PET-MAD-S 1.6 (machine-learned potential) run on B2 RuTi (space group Pm-3m) finished: cell volume (2 atoms) = 29.03 Å³
SevenNet-l3i5 (machine-learned potential) run on CsCl-type CaTe finished: unit cell volume (Z = 1) = 60.56 Å³
PBE run on YPd2Si2 (space group I4/mmm) finished: cell volume V (10 atoms) = 172.2 Å³
r²SCAN run on La₄RhGa (space group C2/c) finished: conventional cell volume = 710.2 Å³, number of atoms in the cell = 24
r2SCAN+rVV10 run on K₂GeBr₂Cl₂ (space group Pbam) finished: volume of the conventional unit cell (Z = 2) = 428.1 Å³
r2SCAN+rVV10 run on CsK₂AlAs₂ (space group Ibam) finished: unit cell volume = 799.4 Å³, number of formula units Z = 4
HSE06 run on Cs₂PbBr₆ (space group Fm3̄m) finished: volume of the conventional unit cell (36 atoms) = 1414 Å³, volume per atom = 39.28 Å³
PBEsol run on KPt₂O₄ (space group I4₁/a) finished: cell volume V (Z = 4) = 409.4 Å³
r²SCAN run on MgZn2-type ScRe₂ finished: cell volume (12 atoms) = 205.7 Å³, volume per atom = 17.14 Å³
r²SCAN run on LaTiAsO (space group P4/nmm) finished: cell volume V = 156.9 Å³, number of atoms in the cell = 8
r²SCAN run on Gd₂CCl (space group R3̄m) finished: unit-cell volume (hexagonal axes) = 243.4 Å³, number of atoms in the cell = 12
rigid-ion Morse (force field) run on GeSnO4 (space group Cmmm) finished: cell volume V = 127.6 Å³, number of formula units Z = 2
r2SCAN+rVV10 run on CuVBr₄ (space group Cmcm) finished: volume of the unit cell = 584.2 Å³, number of atoms in the cell = 24
r2SCAN+D3(BJ) run on PbSnI6 (space group R3) finished: unit-cell volume (hexagonal axes) = 1015 Å³, number of atoms in the cell = 24, volume per atom = 42.30 Å³
r2SCAN+rVV10 run on Tl₂Hg₃S₄ (space group C2) finished: unit-cell volume (Z = 2) = 468.7 Å³
AM05 run on SrAuP (space group P6̄m2) finished: unit-cell volume = 68.02 Å³, number of formula units Z = 1
r2SCAN+rVV10 run on LuOCl (space group P213) finished: unit-cell volume = 202.3 Å³, number of formula units Z = 4, volume per atom = 16.86 Å³
PET-OMat-S (machine-learned potential) run on Ba₃S₂Se (space group P3̄m1) finished: unit cell volume = 209.1 Å³, number of atoms in the cell = 6
r²SCAN run on Zr₆C₃N (space group C2) finished: volume of the unit cell (20 atoms) = 309.8 Å³
r²SCAN run on TaNb₃Be₄B₄ (space group P4₂cm) finished: conventional cell volume = 240.2 Å³, number of atoms in the cell = 24, volume per atom = 10.01 Å³
PBEsol run on CaZn₇O₈ (space group P3m1) finished: unit-cell volume = 198.6 Å³, number of atoms in the cell = 16
r²SCAN run on Na₃Sc₃HfO₈ (space group R3̄m) finished: conventional cell volume (hexagonal axes) = 570.1 Å³, number of atoms in the cell = 45, volume per atom = 12.67 Å³
PBE+D3(BJ) run on GaBNSb (space group P6̄m2) finished: volume of the unit cell = 73.02 Å³, number of atoms in the cell = 4, volume per atom = 18.25 Å³
PET-MAD-S 1.6 (machine-learned potential) run on Hf₂Ti₄BiSb (space group P1̄) finished: unit cell volume = 320.1 Å³, number of formula units Z = 2
PBEsol run on Os₂Si₂TeSe (space group P2₁) finished: unit cell volume = 208.8 Å³, number of formula units Z = 2
vdW-DF-cx run on Y2SbTe (space group R3m) finished: unit cell volume (hexagonal axes, 12 atoms) = 348.1 Å³, volume per atom = 29.01 Å³
r²SCAN run on In₃PTe₂ (space group R3m) finished: volume of the conventional unit cell (hexagonal axes, 18 atoms) = 601.9 Å³
TPSS run on CsAuSe (space group Cmcm) finished: unit cell volume (12 atoms) = 468.9 Å³
rVV10 run on SnPtS₄ (space group P3̄m1) finished: unit cell volume = 128.0 Å³, number of formula units Z = 1
TM run on Sc₄GaB₃O₁₂ (space group P1̄) finished: volume of the unit cell (20 atoms) = 230.4 Å³
r²SCAN run on CaMgGaSiAs (space group P3m1) finished: unit cell volume = 110.5 Å³, number of atoms in the cell = 5, volume per atom = 22.09 Å³
r²SCAN run on Sr3SiO5 (space group I4/mcm) finished: unit cell volume = 510.1 Å³, number of atoms in the cell = 36